DFT results

[r²SCAN] Ti3VMn4 [P4/mmm], neutral V-on-Mn antisite (8-fold site), 32-atom cell (remark: doubtful): average outward breathing displacement of the defect's nearest neighbours = 0.021 Å, greatest distance moved by any host atom = 0.037 Å
[GGA-PBEsol] monoclinic GaIn₂NaI₄ [P2/m, No. 10], neutral I on the Na site, 32-atom cell: average outward breathing displacement of the defect's nearest neighbours = 0.405 Å, greatest distance moved by any host atom = 0.474 Å